Q: What does WC give for tetragonal FeNi3AgAl3 (space group P4mm)?
A: The cell volume is 97.84 Å³, the number of formula units Z is 1 and the volume per atom is 12.23 Å³.

Q: What does r²SCAN give for orthorhombic Ge4SnTe5 (space group Immm)?
A: The cell volume is 555.2 Å³ and the number of formula units Z is 2.

Task: estimate the SevenNet-l3i5 (machine-learned potential) result for Mo3RuCN3 (space group P3m1).
Answer: cell volume (Z = 1) 83.81 Å³

Q: What does GGA-PBEsol give for cubic HgZn2Sn (space group F-43m)?
A: The cell volume is 324.4 Å³ and the number of atoms in the cell is 16.

Task: estimate the PBE0 result for monoclinic yttrium trichloride (YCl3) (space group C2/m).
Answer: cell volume (16 atoms) 567.8 Å³

Q: What does CHGNet 0.3.0 (machine-learned potential) give for calcite-type zinc(II) carbonate?
A: The cell volume (hexagonal axes) is 295.0 Å³, the number of atoms in the cell is 30 and the volume per atom is 9.834 Å³.

Task: estimate the GGA-PBEsol result for tetragonal Ba2Ta2Se2OF2 (space group I4/mmm).
Answer: cell volume 340.5 Å³, number of atoms in the cell 18 and volume per atom 18.92 Å³

Task: estimate the r²SCAN result for triclinic Ti4Ta3N8 (space group P-1).
Answer: cell volume (Z = 1) 155.7 Å³ and volume per atom 10.38 Å³

Q: What does r²SCAN+rVV10 give for tetragonal Sr2ScO3I (space group P4/nmm)?
A: The cell volume (Z = 2) is 271.3 Å³ and the volume per atom is 19.38 Å³.

Q: What does GGA-PBEsol give for tetragonal GeBiSbTe4 (space group I-4m2)?
A: The cell volume (14 atoms) is 442.3 Å³ and the volume per atom is 31.59 Å³.

Task: estimate the GGA-PBEsol result for tetragonal ScMn3Cu12 (space group P4/mmm) (remark: not the ground state).
Answer: cell volume 200.2 Å³ and number of atoms in the cell 16

Q: What does PET-OMat-S+D3(BJ) (machine-learned potential) give for triclinic CoGa2SSe3 (space group P1) (remark: not the ground state)?
A: The cell volume (Z = 1) is 158.1 Å³.